First-principles data

Calculations on K2SmMoO4(PO4) (#73) with r2SCAN meta-GGA yield a phonon free energy at 50 K of 71 meV per atom, a phonon free energy at 100 K of 68 meV per atom, a phonon free energy at 200 K of 54 meV per atom, a phonon free energy at 298 K of 34 meV per atom, a phonon free energy at 600 K of -65 meV per atom and a phonon free energy at 1000 K of -251 meV per atom. With r2SCAN+rVV10, we obtain for RhSb3S8 (#166) a phonon free energy at 50 K of 36 meV per atom, a phonon free energy at 100 K of 33 meV per atom, a phonon free energy at 200 K of 16 meV per atom, a phonon free energy at 298 K of -10 meV per atom, a phonon free energy at 600 K of -135 meV per atom and a phonon free energy at 1000 K of -358 meV per atom. With r2SCAN+U, we obtain for ZnMnO3 (#148) a phonon free energy at 50 K of 72 meV per atom, a phonon free energy at 100 K of 71 meV per atom, a phonon free energy at 200 K of 64 meV per atom, a phonon free energy at 298 K of 50 meV per atom, a phonon free energy at 600 K of -27 meV per atom and a phonon free energy at 1000 K of -185 meV per atom. Calculations on VSb3(PO4)6 (#1) with r2SCAN+U yield a phonon free energy at 50 K of 95 meV per atom, a phonon free energy at 100 K of 94 meV per atom, a phonon free energy at 200 K of 87 meV per atom, a phonon free energy at 298 K of 74 meV per atom, a phonon free energy at 600 K of 4 meV per atom and a phonon free energy at 1000 K of -139 meV per atom. Calculations on vanadyl arsenate (#14) with r2SCAN+rVV10 yield a phonon free energy at 50 K of 81 meV per atom, a phonon free energy at 100 K of 80 meV per atom, a phonon free energy at 200 K of 72 meV per atom, a phonon free energy at 298 K of 58 meV per atom, a phonon free energy at 600 K of -19 meV per atom and a phonon free energy at 1000 K of -174 meV per atom. With r2SCAN meta-GGA, we obtain for Ba2LaSbO6 (#12) a phonon free energy at 50 K of 51 meV per atom, a phonon free energy at 100 K of 48 meV per atom, a phonon free energy at 200 K of 33 meV per atom, a phonon free energy at 298 K of 9 meV per atom, a phonon free energy at 600 K of -102 meV per atom and a phonon free energy at 1000 K of -306 meV per atom. With r2SCAN meta-GGA, we obtain for NaLi3(NH2)4 (I-4) a phonon free energy at 50 K of 181 meV per atom, a phonon free energy at 100 K of 180 meV per atom, a phonon free energy at 200 K of 174 meV per atom, a phonon free energy at 298 K of 162 meV per atom, a phonon free energy at 600 K of 99 meV per atom and a phonon free energy at 1000 K of -28 meV per atom. With r2SCAN+rVV10, we obtain for α-V2O5 (Pmmn) a phonon free energy at 50 K of 79 meV per atom, a phonon free energy at 100 K of 77 meV per atom, a phonon free energy at 200 K of 69 meV per atom, a phonon free energy at 298 K of 54 meV per atom, a phonon free energy at 600 K of -25 meV per atom and a phonon free energy at 1000 K of -184 meV per atom. With r2SCAN meta-GGA, we obtain for BaGaSnH (#156) a phonon free energy at 50 K of 58 meV per atom, a phonon free energy at 100 K of 53 meV per atom, a phonon free energy at 200 K of 32 meV per atom, a phonon free energy at 298 K of 3 meV per atom, a phonon free energy at 600 K of -126 meV per atom and a phonon free energy at 1000 K of -351 meV per atom. Calculations on tantalum triselenide (#11) with r2SCAN+rVV10 yield a phonon free energy at 50 K of 29 meV per atom, a phonon free energy at 100 K of 25 meV per atom, a phonon free energy at 200 K of 6 meV per atom, a phonon free energy at 298 K of -24 meV per atom, a phonon free energy at 600 K of -161 meV per atom and a phonon free energy at 1000 K of -401 meV per atom. With r2SCAN meta-GGA, we obtain for YBi2InO6 (#14) a phonon free energy at 50 K of 50 meV per atom, a phonon free energy at 100 K of 47 meV per atom, a phonon free energy at 200 K of 33 meV per atom, a phonon free energy at 298 K of 11 meV per atom, a phonon free energy at 600 K of -97 meV per atom and a phonon free energy at 1000 K of -298 meV per atom. With r2SCAN meta-GGA, we obtain for Zr2Ti2C3 (C2/m) a phonon free energy at 50 K of 70 meV per atom, a phonon free energy at 100 K of 69 meV per atom, a phonon free energy at 200 K of 62 meV per atom, a phonon free energy at 298 K of 48 meV per atom, a phonon free energy at 600 K of -29 meV per atom and a phonon free energy at 1000 K of -187 meV per atom. With r2SCAN meta-GGA, we obtain for BaMn2Sn2 (#139) a phonon free energy at 50 K of 21 meV per atom, a phonon free energy at 100 K of 15 meV per atom, a phonon free energy at 200 K of -11 meV per atom, a phonon free energy at 298 K of -49 meV per atom, a phonon free energy at 600 K of -209 meV per atom and a phonon free energy at 1000 K of -481 meV per atom. Calculations on NASICON-type KZr2(AsO4)3 with r2SCAN meta-GGA yield a phonon free energy at 50 K of 71 meV per atom, a phonon free energy at 100 K of 69 meV per atom, a phonon free energy at 200 K of 57 meV per atom, a phonon free energy at 298 K of 38 meV per atom, a phonon free energy at 600 K of -56 meV per atom and a phonon free energy at 1000 K of -234 meV per atom. With r2SCAN meta-GGA, we obtain for Sr5Ag2O8 (#139) a phonon free energy at 50 K of 49 meV per atom, a phonon free energy at 100 K of 47 meV per atom, a phonon free energy at 200 K of 34 meV per atom, a phonon free energy at 298 K of 12 meV per atom, a phonon free energy at 600 K of -95 meV per atom and a phonon free energy at 1000 K of -295 meV per atom. With r2SCAN+rVV10, we obtain for MgHg2Se2S (#36) a phonon free energy at 50 K of 25 meV per atom, a phonon free energy at 100 K of 17 meV per atom, a phonon free energy at 200 K of -11 meV per atom, a phonon free energy at 298 K of -50 meV per atom, a phonon free energy at 600 K of -212 meV per atom and a phonon free energy at 1000 K of -487 meV per atom. With r2SCAN+rVV10, we obtain for ordered WSe1.5S0.5 (#187) a phonon free energy at 50 K of 39 meV per atom, a phonon free energy at 100 K of 36 meV per atom, a phonon free energy at 200 K of 22 meV per atom, a phonon free energy at 298 K of -3 meV per atom, a phonon free energy at 600 K of -121 meV per atom and a phonon free energy at 1000 K of -335 meV per atom. Calculations on Sc3CuO (Cmcm) with r2SCAN meta-GGA yield a phonon free energy at 50 K of 41 meV per atom, a phonon free energy at 100 K of 39 meV per atom, a phonon free energy at 200 K of 25 meV per atom, a phonon free energy at 298 K of 2 meV per atom, a phonon free energy at 600 K of -111 meV per atom and a phonon free energy at 1000 K of -319 meV per atom. With r2SCAN+rVV10, we obtain for MgGa2TeSe3 (#1) a phonon free energy at 50 K of 29 meV per atom, a phonon free energy at 100 K of 24 meV per atom, a phonon free energy at 200 K of 3 meV per atom, a phonon free energy at 298 K of -30 meV per atom, a phonon free energy at 600 K of -172 meV per atom and a phonon free energy at 1000 K of -421 meV per atom. With r2SCAN meta-GGA, we obtain for Li2CdGeO4 (Pmn21) a phonon free energy at 50 K of 71 meV per atom, a phonon free energy at 100 K of 70 meV per atom, a phonon free energy at 200 K of 61 meV per atom, a phonon free energy at 298 K of 46 meV per atom, a phonon free energy at 600 K of -37 meV per atom and a phonon free energy at 1000 K of -200 meV per atom. Calculations on Ti2In2N (#166) with r2SCAN meta-GGA yield a phonon free energy at 50 K of 45 meV per atom, a phonon free energy at 100 K of 42 meV per atom, a phonon free energy at 200 K of 26 meV per atom, a phonon free energy at 298 K of 2 meV per atom, a phonon free energy at 600 K of -115 meV per atom and a phonon free energy at 1000 K of -326 meV per atom. Calculations on Cu(BF4)F (#15) with r2SCAN meta-GGA yield a phonon free energy at 50 K of 75 meV per atom, a phonon free energy at 100 K of 72 meV per atom, a phonon free energy at 200 K of 60 meV per atom, a phonon free energy at 298 K of 40 meV per atom, a phonon free energy at 600 K of -54 meV per atom and a phonon free energy at 1000 K of -233 meV per atom. With r2SCAN+U, we obtain for NiPdO3 (#148) a phonon free energy at 50 K of 72 meV per atom, a phonon free energy at 100 K of 71 meV per atom, a phonon free energy at 200 K of 65 meV per atom, a phonon free energy at 298 K of 52 meV per atom, a phonon free energy at 600 K of -24 meV per atom and a phonon free energy at 1000 K of -179 meV per atom. With r2SCAN+rVV10, we obtain for CoTe2 (P-3m1) a phonon free energy at 50 K of 26 meV per atom, a phonon free energy at 100 K of 21 meV per atom, a phonon free energy at 200 K of -2 meV per atom, a phonon free energy at 298 K of -36 meV per atom, a phonon free energy at 600 K of -184 meV per atom and a phonon free energy at 1000 K of -439 meV per atom.